{"compound": "Rb2AgPS4", "space_group": "P-1", "system": "electrons", "method": "HSE06 + spin-orbit coupling", "thermopower S with 1e+18 carriers/cm³ at 600 K [μV/K]": -645, "thermopower S with 1e+19 carriers/cm³ at 600 K [μV/K]": -447, "thermopower S with 1e+20 carriers/cm³ at 600 K [μV/K]": -256, "thermopower S with 1e+21 carriers/cm³ at 600 K [μV/K]": -91}